Simulation summary

When CuMg2O3 in C2/m is calculated with r2SCAN, the bulk over shear modulus is 1.56, the longitudinal sound speed is 7.81 km/s, the transverse sound speed is 4.59 km/s, the mean sound speed is 5.08 km/s, the Debye temperature is 716 K and the minimum lattice thermal conductivity is 2.1 W/(m K).

When NbV2Ga in P4/mmm is calculated with r2SCAN (remark: metallic, and in good metals electrons carry most of the heat), the bulk over shear modulus is 1.65, the longitudinal sound speed is 5.87 km/s, the transverse sound speed is 3.40 km/s, the mean sound speed is 3.77 km/s, the Debye temperature is 453 K and the minimum lattice thermal conductivity is 1.1 W/(m K).

We ran r2SCAN on SrIn2O4 in Pnma and found that its bulk over shear modulus is 2.05, its longitudinal sound speed is 5.96 km/s, its transverse sound speed is 3.24 km/s, its mean sound speed is 3.62 km/s, its Debye temperature is 455 K and its minimum lattice thermal conductivity is 1.2 W/(m K).

We ran r2SCAN+U on Tl3VF6 in R-3m and found that its bulk over shear modulus is 2.53, its longitudinal sound speed is 2.53 km/s, its transverse sound speed is 1.29 km/s, its mean sound speed is 1.44 km/s, its Debye temperature is 160 K and its minimum lattice thermal conductivity is 0.39 W/(m K).

We ran r2SCAN+U on Bi4Al7CrO18 in P2 and found that its bulk over shear modulus is 1.58, its longitudinal sound speed is 5.94 km/s, its transverse sound speed is 3.48 km/s, its mean sound speed is 3.85 km/s, its Debye temperature is 500 K and its minimum lattice thermal conductivity is 1.4 W/(m K).

We ran r2SCAN on KLi3GeO4 in P-1 and found that its bulk over shear modulus is 1.62, its longitudinal sound speed is 6.26 km/s, its transverse sound speed is 3.64 km/s, its mean sound speed is 4.04 km/s, its Debye temperature is 535 K and its minimum lattice thermal conductivity is 1.5 W/(m K).

We ran r2SCAN on Pd6In2B in P4/mmm (remark: metallic, and in good metals electrons carry most of the heat) and found that its bulk over shear modulus is 3.98, its longitudinal sound speed is 4.45 km/s, its transverse sound speed is 1.93 km/s, its mean sound speed is 2.18 km/s, its Debye temperature is 261 K and its minimum lattice thermal conductivity is 0.75 W/(m K).

When Li2Ti3O7 in P21/m is calculated with r2SCAN, the bulk over shear modulus is 1.77, the longitudinal sound speed is 7.25 km/s, the transverse sound speed is 4.11 km/s, the mean sound speed is 4.57 km/s, the Debye temperature is 615 K and the minimum lattice thermal conductivity is 1.8 W/(m K).

When Hf10C9 in C2/c is calculated with r2SCAN (remark: metallic, and in good metals electrons carry most of the heat), the bulk over shear modulus is 1.25, the longitudinal sound speed is 6.06 km/s, the transverse sound speed is 3.77 km/s, the mean sound speed is 4.15 km/s, the Debye temperature is 523 K and the minimum lattice thermal conductivity is 1.4 W/(m K).

We ran r2SCAN on Y4ScAu5 in P4/mmm (remark: metallic, and in good metals electrons carry most of the heat) and found that its bulk over shear modulus is 2.76, its longitudinal sound speed is 3.76 km/s, its transverse sound speed is 1.86 km/s, its mean sound speed is 2.09 km/s, its Debye temperature is 221 K and its minimum lattice thermal conductivity is 0.53 W/(m K).

When Nb5Bi4 in I4/m is calculated with r2SCAN (remark: metallic, and in good metals electrons carry most of the heat), the bulk over shear modulus is 2.50, the longitudinal sound speed is 3.49 km/s, the transverse sound speed is 1.78 km/s, the mean sound speed is 2.00 km/s, the Debye temperature is 209 K and the minimum lattice thermal conductivity is 0.49 W/(m K).

We ran r2SCAN+rVV10 on Cs2AuPS4 in Pbcm and found that its bulk over shear modulus is 2.72, its longitudinal sound speed is 2.52 km/s, its transverse sound speed is 1.25 km/s, its mean sound speed is 1.40 km/s, its Debye temperature is 134 K and its minimum lattice thermal conductivity is 0.29 W/(m K).

We ran r2SCAN+rVV10 on Cu2MnSnTe4 in I-42m and found that its bulk over shear modulus is 2.64, its longitudinal sound speed is 3.63 km/s, its transverse sound speed is 1.82 km/s, its mean sound speed is 2.04 km/s, its Debye temperature is 198 K and its minimum lattice thermal conductivity is 0.43 W/(m K).

When YTi2Ru3 in P4/mmm is calculated with r2SCAN (remark: metallic, and in good metals electrons carry most of the heat), the bulk over shear modulus is 2.26, the longitudinal sound speed is 5.85 km/s, the transverse sound speed is 3.09 km/s, the mean sound speed is 3.45 km/s, the Debye temperature is 408 K and the minimum lattice thermal conductivity is 1.1 W/(m K).

We ran r2SCAN+U on MnSeO4 in Pmn21 and found that its bulk over shear modulus is 2.16, its longitudinal sound speed is 5.06 km/s, its transverse sound speed is 2.71 km/s, its mean sound speed is 3.03 km/s, its Debye temperature is 387 K and its minimum lattice thermal conductivity is 1.1 W/(m K).

When Tm2Co2Al in Immm is calculated with r2SCAN (remark: metallic, and in good metals electrons carry most of the heat), the bulk over shear modulus is 2.55, the longitudinal sound speed is 3.97 km/s, the transverse sound speed is 2.01 km/s, the mean sound speed is 2.26 km/s, the Debye temperature is 257 K and the minimum lattice thermal conductivity is 0.65 W/(m K).

When Sc2MgPd4Ga in R-3m is calculated with r2SCAN (remark: metallic, and in good metals electrons carry most of the heat), the bulk over shear modulus is 3.64, the longitudinal sound speed is 4.70 km/s, the transverse sound speed is 2.11 km/s, the mean sound speed is 2.38 km/s, the Debye temperature is 279 K and the minimum lattice thermal conductivity is 0.77 W/(m K).

We ran r2SCAN on La3MnN5 in I4/mcm (remark: metallic, and in good metals electrons carry most of the heat) and found that its bulk over shear modulus is 2.03, its longitudinal sound speed is 5.78 km/s, its transverse sound speed is 3.15 km/s, its mean sound speed is 3.51 km/s, its Debye temperature is 427 K and its minimum lattice thermal conductivity is 1.1 W/(m K).

When ordered Hg0.25Zn0.75O in Pmn21 is calculated with r2SCAN, the bulk over shear modulus is 4.62, the longitudinal sound speed is 4.85 km/s, the transverse sound speed is 1.99 km/s, the mean sound speed is 2.25 km/s, the Debye temperature is 285 K and the minimum lattice thermal conductivity is 0.89 W/(m K).

When Ba2CaGa in P4/mmm is calculated with r2SCAN, the bulk over shear modulus is 1.48, the longitudinal sound speed is 2.93 km/s, the transverse sound speed is 1.75 km/s, the mean sound speed is 1.93 km/s, the Debye temperature is 163 K and the minimum lattice thermal conductivity is 0.29 W/(m K).

When EuIn2P2 in P63/mmc is calculated with r2SCAN+rVV10 (remark: metallic, and in good metals electrons carry most of the heat), the bulk over shear modulus is 1.63, the longitudinal sound speed is 4.34 km/s, the transverse sound speed is 2.52 km/s, the mean sound speed is 2.80 km/s, the Debye temperature is 284 K and the minimum lattice thermal conductivity is 0.61 W/(m K).

We ran r2SCAN on Rh3CuGa4 in I4/mmm (remark: metallic, and in good metals electrons carry most of the heat) and found that its bulk over shear modulus is 2.79, its longitudinal sound speed is 5.10 km/s, its transverse sound speed is 2.51 km/s, its mean sound speed is 2.82 km/s, its Debye temperature is 352 K and its minimum lattice thermal conductivity is 0.99 W/(m K).

When Sc3MnGa3 in C2/m is calculated with r2SCAN (remark: metallic, and in good metals electrons carry most of the heat), the bulk over shear modulus is 1.57, the longitudinal sound speed is 5.58 km/s, the transverse sound speed is 3.27 km/s, the mean sound speed is 3.63 km/s, the Debye temperature is 404 K and the minimum lattice thermal conductivity is 0.94 W/(m K).

When LaSi5 in C2/m is calculated with r2SCAN (remark: metallic, and in good metals electrons carry most of the heat), the bulk over shear modulus is 1.69, the longitudinal sound speed is 5.42 km/s, the transverse sound speed is 3.12 km/s, the mean sound speed is 3.46 km/s, the Debye temperature is 374 K and the minimum lattice thermal conductivity is 0.85 W/(m K).